Ti<sub>4</sub>C<sub>3</sub>Si [Pmm2] was studied in DFT (PBEsol), where its conventional cell volume equals 96.59 Å³, its number of formula units Z equals 1 and its volume per atom equals 12.07 Å³.

Within r2SCAN meta-GGA, Na<sub>2</sub>YNpO<sub>6</sub> [P2<sub>1</sub>/c] is found to have a unit cell volume (20 atoms) of 272.4 Å³.

(H<sub>2</sub>S<sub>2</sub>)(Br<sub>2</sub>) [P-1] was studied in r2SCAN+D4, where its volume of the conventional unit cell (Z = 1) equals 124.8 Å³.

Within r2SCAN+rVV10, Y<sub>2</sub>FeC<sub>2</sub> [Pnma] is found to have a conventional cell volume (20 atoms) of 306.2 Å³.

Sm<sub>2</sub>O<sub>3</sub> [P6<sub>3</sub>] was studied in r2SCAN meta-GGA, where its cell volume equals 169.3 Å³ and its number of formula units Z equals 2.

Within r2SCAN meta-GGA, GeSn<sub>9</sub> [R3m] is found to have a cell volume (hexagonal axes, 30 atoms) of 1023 Å³.

Within r2SCAN meta-GGA, FePd<sub>6</sub>Zn<sub>2</sub> [P4<sub>2</sub>/mnm] is found to have a unit-cell volume (Z = 2) of 257.6 Å³.

monoclinic WO3 [P21/c] was studied in r2SCAN meta-GGA, where its unit cell volume (Z = 8) equals 429.1 Å³.

AlB<sub>4</sub>N<sub>5</sub> [Imm2] was studied in MACE-MPA-0 (machine-learned potential), where its volume of the unit cell (20 atoms) equals 135.8 Å³ and its volume per atom equals 6.791 Å³.

Within DFT-LDA, CdHg<sub>2</sub>ZnTe<sub>4</sub> [R3m] is found to have a volume of the unit cell (hexagonal axes) of 764.5 Å³ and a number of atoms in the cell of 24.

Within DFT (PBEsol), YAlO<sub>3</sub> [Pnma] is found to have a unit cell volume (Z = 4) of 202.6 Å³ and a volume per atom of 10.13 Å³.

Within SevenNet-l3i5 (machine-learned potential), ZrHfCu [P4/nmm] is found to have a conventional cell volume (6 atoms) of 114.8 Å³.